Calculated properties

formula  symmetry  functional  result
Ti<sub>8</sub>CN<sub>4</sub>  P-4m2  DFT-r2SCAN  unit cell volume (13 atoms) 152.0 Å³
MgRuGe  P4/nmm  DFT-r2SCAN  cell volume (Z = 2) 103.4 Å³; volume per atom 17.23 Å³
antiperovskite Ca3SnO  Pm-3m  SevenNet-l3i5 (machine-learned potential)  conventional cell volume (5 atoms) 114.1 Å³
Tl2Ga2SSe3  P3m1  PBE+D3(BJ)  unit cell volume 213.3 Å³; number of formula units Z 1